[PBEsol+DMFT] orthorhombic LaPdIn2(001) (space group Cmcm), 7.5 Å thin film: largest lasting moment of a d shell in the paramagnet = 0.018 μB, largest instantaneous moment of a d shell = 0.705 μB, mass enhancement of the quasiparticles = 1.003